First-principles data

Calculations on ordered Mg₀.₅Zn₀.₅Se in Pmn2₁ with r2SCAN+rVV10, harmonic yield a highest r2SCAN phonon frequency of 331 cm-1, a r2SCAN vibrational entropy at 298 K of 68.4 J/(mol K), a largest imaginary phonon frequency (r2SCAN, given as negative, 0 if none) of 0 cm-1, an RMS displacement of Zn along one axis at 0 K (r2SCAN+rVV10) of 0.04929 angstrom, an average vibrational frequency of Zn (r2SCAN) of 144 cm-1 and an average force constant of the Zn atoms from the r2SCAN meta-GGA of 97 N/m.
Calculations on tellurium (Te) in P3₁21 with PET-OMAD-S (machine-learned potential) yield a third-law entropy at 298.15 K of 48.04 J/(mol K). Experimentally, it has a standard entropy of 11.88 cal/(mol K) (hexagonal).
Calculations on BiMgO₆Te in P-31c with r²SCAN yield an energy above the convex hull of 57 meV atom⁻¹, an E_coh of 4.11 eV per atom, a DOS(EF) of 0.25 per eV per atom, a bare electronic specific heat coefficient γ of 5.31 mJ/(mol K²), a crystal density of 6.83 g/cc and a spin-orbit-corrected formation energy per atom of -1.454 eV per atom.
With PBEsol+DMFT, we obtain for Co₃CuSn₄ in P3m1 an electronic specific heat coefficient Cel/T of 109.68 mJ/(mol K²).
Calculations on Ge₂Te₂Zr₅ in Cmce with r²SCAN yield an energy above the convex hull of 31 meV atom⁻¹, an E_coh of 5.46 eV per atom, a DOS(EF) of 0.39 per eV per atom, a bare electronic specific heat coefficient γ of 8.28 mJ/(mol K²), a crystal density of 7.38 g/cc and a spin-orbit-corrected formation energy per atom of -0.925 eV per atom.
Calculations on CoFe₅ in P-1 with r²SCAN yield an energy above the convex hull of 21 meV atom⁻¹, an E_coh of 4.74 eV per atom, a DOS(EF) of 0.53 per eV per atom, a bare electronic specific heat coefficient γ of 7.56 mJ/(mol K²) and a crystal density of 8.11 g/cc.
Calculations on AgS₂V in C2/m with r²SCAN yield an energy above the convex hull of 15 meV atom⁻¹, an E_coh of 4.17 eV per atom, a DOS(EF) of 0.12 per eV per atom, a bare electronic specific heat coefficient γ of 1.16 mJ/(mol K²) and a crystal density of 4.81 g/cc.
With r²SCAN, we obtain for Co₂FeSc₈ in C2/m an energy above the convex hull of 88 meV atom⁻¹, an E_coh of 4.26 eV per atom, a DOS(EF) of 1.09 per eV per atom, a bare electronic specific heat coefficient γ of 28.3 mJ/(mol K²) and a crystal density of 4.18 g/cc.
With r²SCAN, we obtain for amorphous Fe48B30Co22 (remark: a learned potential made the glass) a vibrational contribution to the entropy at 300 K of 2.72 k_B per atom and a zero-point energy (ZPE) of 55.7 meV atom⁻¹.
With PBEsol, we obtain for GaP in Cmc21 a mean linear expansion coefficient α at 300 K of 4.411 ×10⁻⁶ K⁻¹, a Grüneisen parameter at 300 K of 0.620, an isobaric heat capacity at 300 K of 43.74 J/(mol K) and a third-law entropy at 298.15 K of 53.00 J/(mol K). In the lab, GaP (F-43m) shows a Grüneisen parameter of 0.76 (high-temperature value, thermal expansion) and a heat capacity of 43.87 J/(mol K) (298 K). In the lab, GaP (zincblende, F-43m) shows a linear thermal expansion coefficient of 5.3 10⁻⁶/K (300 K) and a standard entropy of 54.89 J/(mol K) (298 K).
With PBEsol+DMFT, we obtain for CoNiPt₂ in Pmm2 an electronic specific heat coefficient Cel/T of 51.60 mJ/(mol K²).
Calculations on Al₃As₂N in Cmc2₁ with PBEsol yield an orientationally averaged electronic relative permittivity εr,∞ of 9.342, a mean linear expansion coefficient α at 300 K of 3.632 ×10⁻⁶ K⁻¹, a Grüneisen parameter at 300 K of 0.578, an isobaric heat capacity at 300 K of 122.04 J/(mol K), a third-law entropy at 298.15 K of 133.92 J/(mol K) and a direction-averaged n(0) of 3.057.
With r²SCAN, we obtain for Ag₅LaMg₄ in P4/mmm an energy above the convex hull of 42 meV atom⁻¹, an E_coh of 2.71 eV per atom, a DOS(EF) of 0.45 per eV per atom, a bare electronic specific heat coefficient γ of 10.6 mJ/(mol K²) and a crystal density of 6.54 g/cc.
With r2SCAN+rVV10, we obtain for bismuth oxyselenide (Bi₂O₂Se) in C2/c an isochoric heat capacity CV at T = 50 K of 46.5 J/(mol K), an isochoric heat capacity CV at T = 100 K of 75.0 J/(mol K), an isochoric heat capacity CV at T = 200 K of 102.0 J/(mol K), an isochoric heat capacity CV at T = 298 K of 113.0 J/(mol K), an isochoric heat capacity CV at T = 600 K of 121.5 J/(mol K) and an isochoric heat capacity CV at T = 1000 K of 123.5 J/(mol K).
With r²SCAN, we obtain for Zr₇₇Ti₁₆B₇ metallic glass (at.%) (remark: a learned potential made the glass; some cells are partly ordered) a vibrational contribution to the entropy at 300 K of 4.43 k_B per atom and a zero-point energy (ZPE) of 29.5 meV atom⁻¹.
With r²SCAN, we obtain for GeSc₂Se in R-3m an energy above the convex hull of 2 meV atom⁻¹, an E_coh of 5.04 eV per atom, a DOS(EF) of 0.15 per eV per atom, a bare electronic specific heat coefficient γ of 1.40 mJ/(mol K²) and a crystal density of 4.80 g/cc.
Calculations on Hf₄N₄Nb in I4/m with PBEsol+DMFT yield an electronic specific heat coefficient Cel/T of 7.155 mJ/(mol K²).
With r²SCAN, we obtain for BaRhO3 in P63/mmc an energy above the convex hull of 5 meV atom⁻¹, an E_coh of 5.06 eV per atom, a DOS(EF) of 0.47 per eV per atom, a bare electronic specific heat coefficient γ of 5.55 mJ/(mol K²) and a crystal density of 6.69 g/cc.
Calculations on AgGaLa in P-6m2 with r²SCAN yield an energy above the convex hull of 24 meV atom⁻¹, an E_coh of 3.75 eV per atom, a DOS(EF) of 0.43 per eV per atom, a bare electronic specific heat coefficient γ of 3.06 mJ/(mol K²) and a crystal density of 7.30 g/cc.
With r²SCAN, we obtain for Mo₇₀B₃₀ metallic glass (remark: a learned potential made the glass) a Fermi-level density of states of 0.55 per eV per atom and a bare Sommerfeld coefficient of 1.6 ×10⁻⁴ k_B/K per atom.
With r²SCAN, we obtain for MgHgS2 in Cm a lowest zone-center optical phonon frequency (negative if imaginary) of 58.15 cm-1, a mean linear expansion coefficient α at 300 K of 13.11 ×10⁻⁶ K⁻¹, a Grüneisen parameter at 300 K of 1.077, an isobaric heat capacity at 300 K of 92.44 J/(mol K) and a third-law entropy at 298.15 K of 137.68 J/(mol K).
With r²SCAN, we obtain for Nb₅Ru₄V in P4/mmm an energy above the convex hull of 71 meV atom⁻¹, an E_coh of 6.43 eV per atom, a DOS(EF) of 0.96 per eV per atom, a bare electronic specific heat coefficient γ of 22.7 mJ/(mol K²) and a crystal density of 9.70 g/cc.
With r²SCAN, we obtain for CaLaPd₁₀ in Pmmm an energy above the convex hull of 3 meV atom⁻¹, an E_coh of 4.40 eV per atom, a DOS(EF) of 0.97 per eV per atom, a bare electronic specific heat coefficient γ of 27.5 mJ/(mol K²) and a crystal density of 9.47 g/cc.
With PBEsol+DMFT, we obtain for NbSc₄Si₄V₃ in I-42m an electronic specific heat coefficient Cel/T of 47.35 mJ/(mol K²).